We ran r2SCAN+rVV10 shifted to the HSE06 gap on rhombohedral Cs<sub>3</sub>Sc<sub>3</sub>PaSe<sub>8</sub> [R-3m, #166] and found that its long-wavelength refractive index is 2.28, its high-frequency dielectric constant is 5.19, its refractive index at a wavelength of 589 nm is 2.38, its Δn (long-wavelength limit) is 0.155, its birefringence at a wavelength of 589 nm is 0.227 and its direct absorption onset at α = 1 μm⁻¹ is 1.86 eV.
When C15 NbCr<sub>2</sub> [Fd-3m, #227] (+2% axial strain along [110] at fixed cross-section) is calculated with r2SCAN meta-GGA, the mean nearest-neighbour distance is 2.583 angstrom, the shortest Cr nearest-neighbour distance is 2.439 angstrom and the largest Cr–ligand distance in the first coordination shell is 2.487 angstrom.
When the actinium vacancy in tetragonal AcSF [P4/nmm, #129] is calculated with HSE06 hybrid DFT (remark: further charges may be stable), the E<sub>c</sub> − ε(3+/+) is 2.26 eV, the ε(+/-) − E<sub>v</sub> is 1.32 eV, the E<sub>c</sub> − ε(+/-) is 1.60 eV, the ε(-/3-) − E<sub>v</sub> is 1.50 eV and the E<sub>c</sub> − ε(-/3-) is 1.42 eV.
When monoclinic Ge<sub>2</sub>SiAs<sub>3</sub> [C2/m, #12] (temperature: 300 K) is calculated with r2SCAN+rVV10, the third-order anharmonic force in classically sampled thermal configurations as a percent of the harmonic force is 15, the 4ph percentage of the scattering rate of heat-carrying modes is 6 and the percentage of lattice thermal conductivity from wave-like tunnelling is 0.00.
When Rb3KAg2H6 [P-3m1] is calculated with r2SCAN meta-GGA, the mean atoms-in-molecules (AIM) charge on Rb is 0.80 e, the mean atoms-in-molecules (AIM) charge on K is 0.79 e, the mean atoms-in-molecules (AIM) charge on Ag is -0.05 e and the mean atoms-in-molecules (AIM) charge on H is -0.52 e.
We ran DFT (PBEsol) on rhombohedral Ce<sub>2</sub>PdZnO<sub>6</sub> [R-3, #148] and found that its lowest Γ-point phonon frequency excluding acoustic modes (imaginary reported as negative) is -44.14 cm⁻¹.
When monoclinic Ti<sub>6</sub>C<sub>2</sub>O<sub>2</sub>N [C2/m, #12] is calculated with r2SCAN meta-GGA (remark: metallic, and in good metals electrons carry most of the heat), the ratio of bulk modulus to shear modulus is 1.68, the longitudinal acoustic velocity is 8.76 km s⁻¹, the transverse elastic wave velocity v<sub>t</sub> is 5.05 km s⁻¹, the average sound speed v<sub>avg</sub> is 5.60 km s⁻¹, the Debye temperature T<sub>D</sub> is 759 K and the glass limit of κ<sub>lat</sub> is 2.2 W/(m K).
We ran r2SCAN+rVV10 with HSE06 band edges on P-3m1 Sm2O2S(0001) on I41/amd HfSiO4(100) (remark: 4f levels left out) and found that its valence-band edge of the film above that of the substrate is 1.92 eV and its conduction-band edge of the film above that of the substrate is -1.44 eV.
When orthorhombic Ag<sub>3</sub>VSe<sub>2</sub>S<sub>2</sub> [Cmm2, #35] is calculated with r2SCAN+rVV10, the average phonon frequency of the Ag atoms is 89 cm⁻¹, the average phonon frequency of the V atoms is 274 cm⁻¹, the average phonon frequency of the Se atoms is 153 cm⁻¹ and the average phonon frequency of the S atoms is 266 cm⁻¹.
When Sr4CaTe5 [I4/mmm] is calculated with HSE06 hybrid DFT, the calculated lowest direct bandgap is 2.493 eV.
When orthorhombic AuAgIn<sub>3</sub>Sn [Pmm2, #25] (at p = 3 GPa) is calculated with DFT (PBEsol), the lowest Γ-point phonon frequency excluding acoustic modes (imaginary reported as negative) is 51.53 cm⁻¹.
When AgScSeS [R3m] is calculated with r2SCAN meta-GGA, the rms thermal displacement of Ag atoms parallel to c at 298 K is 0.101 angstrom, the Ag RMS displacement ⊥ c at 298 K is 0.244 angstrom, the rms thermal displacement of Sc atoms parallel to c at 298 K is 0.109 angstrom, the Sc RMS displacement ⊥ c at 298 K is 0.100 angstrom, the rms thermal displacement of Se atoms parallel to c at 298 K is 0.106 angstrom and the Se RMS displacement ⊥ c at 298 K is 0.102 angstrom.